First-principles data

r2SCAN+U predicts that Cu3MgV4O14 (P1) has a convex hull distance ΔE_hull of 3 meV atom⁻¹ and a density of 3.63 g/cc.
DFT (r2SCAN) gives LuRu4B4 (I41/acd) an elastic tensor component C11 of 427 GPa, an elastic tensor component C12 of 172 GPa, an elastic tensor component C13 of 187 GPa, an elastic tensor component C33 of 414 GPa, an elastic tensor component C44 of 111 GPa and an elastic tensor component C66 of 92.3 GPa.
DFT (r2SCAN) predicts that tantalum(V) oxide (Pmmn) (ε_[001] = +1%, uniaxial) has a highest phonon frequency at q = 0 for the cell used in the calculation of 1003 1/cm, an energy relative to the unstrained structure of 1.331 meV atom⁻¹ and a longitudinal stress in uniaxial tension (+) or compression (−) of 2.948 GPa.
DFT-PBEsol predicts that In substituting for Au in Ta4AuC3 (P63/mmc) (25% In) has a D(E) averaged from about 0.4 eV below to about 0.4 eV above EF of 0.352 states/eV per atom.